Within DFT-PBEsol, Hf3CoBi (P21/m) is found to have a conventional cell volume of 202.4 Å³, a number of formula units Z of 2 and a volume per atom of 20.24 Å³.